DFT results

We ran RPBE on tetragonal tungsten oxytetrachloride in I4, no. 79 (remark: the highest polar mode's) and found that its frequency of the q = 0 transverse optical mode is 1001 cm^-1.